DFT results

formula	space group	functional	result
monoclinic Ta2Te3(20-1) on top of tetragonal MgH2(101)	-	r²SCAN+rVV10	closest atomic contact across the interface 2.80 Å; dipole-induced potential shift at the interface -0.19 eV
cubic LaB6(111) on top of bcc Na(111)	-	r²SCAN+rVV10	work of interfacial separation 0.989 J m-2; closest atomic contact across the interface 2.66 Å; V_CPD 1.17 eV
La2MnIr3As4 (lanthanum manganese iridium arsenide)	P-4m2	PBEsol+DMFT	maximum PM-phase persistent d-shell moment 3.274 μ_B; highest instantaneous on-site magnetic moment of the d electrons 3.475 μ_B
CsTlCo2Br8	P-1	r²SCAN+U+rVV10	E above hull 160 meV/atom; crystal density 4.46 g/cm^3; DFT+SOC formation energy -0.729 eV atom⁻¹